SCAN+rVV10 gives C18H10F2N2O4 in P21/c a volume of the conventional unit cell (72 atoms) of 660.6 Å³ and a volume per atom of 9.175 Å³.